We ran DFT-r2SCAN on glassy W₄₉Ni₃₀N₂₁ (remark: a learned potential made the glass) and found that its electrical resistivity at room temperature from the Kubo-Greenwood formula is 183 μΩ·cm.
When melt-quenched amorphous W₇₄B₂₆ is calculated with DFT-r2SCAN (remark: a learned potential made the glass), the electrical resistivity at room temperature from the Kubo-Greenwood formula is 160 μΩ·cm.
When melt-quenched amorphous Al₇₅Y₁₃.₃Ni₁₁.₇ is calculated with DFT-r2SCAN (remark: a learned potential made the glass), the electrical resistivity at room temperature from the Kubo-Greenwood formula is 115 μΩ·cm.
We ran DFT-r2SCAN on melt-quenched amorphous Cu₃₀Mg₇₀ (remark: a learned potential made the glass) and found that its electrical resistivity at room temperature from the Kubo-Greenwood formula is 62.8 μΩ·cm.